First-principles data

- Mg3RhIn3 (space group C2/m, no. 12): r²SCAN mean atoms-in-molecules (AIM) charge on Mg 1.49 e, mean atoms-in-molecules (AIM) charge on Rh -1.91 e, mean atoms-in-molecules (AIM) charge on In -0.85 e
- Sc4NiCu2Zn (space group R-3m, no. 166): r²SCAN mean atoms-in-molecules (AIM) charge on Sc 1.48 e, mean atoms-in-molecules (AIM) charge on Ni -1.77 e, mean atoms-in-molecules (AIM) charge on Cu -1.43 e, mean atoms-in-molecules (AIM) charge on Zn -1.28 e
- Cu3AuS2 (space group P1, no. 1): r²SCAN mean atoms-in-molecules (AIM) charge on Cu 0.48 e, mean atoms-in-molecules (AIM) charge on Au -0.01 e, mean atoms-in-molecules (AIM) charge on S -0.71 e
- Pd7Cu4Ag (space group C2/m): r²SCAN mean atoms-in-molecules (AIM) charge on Pd -0.16 e, mean atoms-in-molecules (AIM) charge on Cu 0.26 e, mean atoms-in-molecules (AIM) charge on Ag 0.08 e